Simulation summary

Calculations on face-centered cubic Ti with MS2 yield a conventional cell volume (4 atoms) of 68.96 Å³.
With DFT-HSE06, we obtain for Ga2Si2O7 (C2/m, #12) a conventional cell volume (22 atoms) of 228.9 Å³.
With DFT-r2SCAN, we obtain for Ti2Hg2O (P-3m1, #164) a conventional cell volume of 79.00 Å³ and a number of atoms in the cell of 5.
Calculations on Pb3C2Ge (Imm2, #44) with MACE-MPA-0 (machine-learned potential) yield a conventional cell volume (Z = 2) of 267.9 Å³.
Calculations on HfTiGe2 (Pmn21, #31) with PET-OMAD-S (machine-learned potential) yield a conventional cell volume of 133.9 Å³, a number of formula units Z of 2 and a volume per atom of 16.74 Å³.
With HSE06+D3, we obtain for Sr(IO3)2 (R-3, #148) a conventional cell volume (hexagonal axes) of 442.3 Å³ and a number of atoms in the cell of 27.
Calculations on Ga2CrS2Cl2 (Cm, #8) with DFT-r2SCAN yield a conventional cell volume of 320.5 Å³, a number of formula units Z of 2 and a volume per atom of 22.89 Å³.
With r2SCAN+D3(BJ), we obtain for VMoO5 (P4/n) a conventional cell volume (14 atoms) of 179.7 Å³ and a volume per atom of 12.84 Å³.
Calculations on MgGeAl2In2Se8 (Cm, #8) with DFT-PBEsol yield a conventional cell volume of 674.7 Å³ and a number of atoms in the cell of 28.
Calculations on Ti3W2Al11 (P4mm, #99) with PET-OMat-S (machine-learned potential) yield a conventional cell volume (16 atoms) of 248.9 Å³.
With DFT (LDA), we obtain for MgZnTe2 (P3m1, #156) a conventional cell volume of 117.6 Å³ and a number of formula units Z of 1.
Calculations on GeSc2Se2Te2 (Imm2, #44) with PET-OMAD-S (machine-learned potential) yield a conventional cell volume (14 atoms) of 355.9 Å³.
Calculations on Co5Ni2P (Cmcm, #63) with DFT-r2SCAN yield a conventional cell volume (32 atoms) of 345.3 Å³.
Calculations on LaNiAcO4 (I4mm) with r2SCAN+U yield a conventional cell volume of 197.0 Å³ and a number of atoms in the cell of 14.
With rev-vdW-DF2, we obtain for Bi4SiTe7 (P-3m1, #164) a conventional cell volume (Z = 1) of 396.5 Å³.
Calculations on Cs2Sr2STe2 (C2/m, #12) with MACE-MPA-0+D3(BJ) (machine-learned potential) yield a conventional cell volume (Z = 2) of 638.4 Å³ and a volume per atom of 45.60 Å³.
With DFT-r2SCAN, we obtain for V5Ni (P2/m) a conventional cell volume of 76.22 Å³ and a number of formula units Z of 1.
With DFT-PBE, we obtain for V2NbBC2 (P3m1) a conventional cell volume of 60.43 Å³ and a number of formula units Z of 1.
Calculations on Na2Ta2V2O11 (R-3m, #166) with r2SCAN+U yield a conventional cell volume (hexagonal axes, 51 atoms) of 698.2 Å³.
Calculations on FePd (Pm-3m, #221) with EAM (force field) (remark: not the ground state) yield a conventional cell volume of 26.29 Å³ and a number of formula units Z of 1.
With DFT-HSE06, we obtain for BaLa2Re4O12 (Pm, #6) a conventional cell volume of 247.4 Å³ and a number of atoms in the cell of 19.
Calculations on Sb4Al3PAs6 (R3m) with DFT-PBEsol yield a conventional cell volume (hexagonal axes) of 1174 Å³ and a number of formula units Z of 3.
Calculations on rock-salt BaS (Fm-3m, #225) with DFT-PBE yield a conventional cell volume (8 atoms) of 266.9 Å³ and a volume per atom of 33.36 Å³.
With DFT-r2SCAN, we obtain for KNaCdO2 (C2/c, #15) a conventional cell volume of 343.0 Å³ and a number of formula units Z of 4.